formula & space group & functional & result \\
\hline
V2Zn3 & I4/mmm & r²SCAN & resistivity times mean free path along worst axis 26.7 ×10⁻¹⁶ Ω m² \\
V2WCr6 & R-3 & r²SCAN & theoretical band gap 0.00 eV \\